{"compound": "Ti3NbCN3", "space_group": "R3m, rhombohedral", "method": "PBEsol, quasi-harmonic to first order, at constant pressure", "heat capacity at constant pressure at 300 K by PBEsol [J/(mol K)]": 152.0}
{"compound": "FrLaO2", "space_group": "P63/mmc, hexagonal", "method": "PBEsol, harmonic", "ratio of the lowest phonon gap's upper edge to its lower (1 if there is no gap) by PBEsol": 1.04, "zero-point energy by PBEsol [meV per atom]": 34.1, "vibrational entropy at 298 K by PBEsol [J/(mol K)]": 140.4}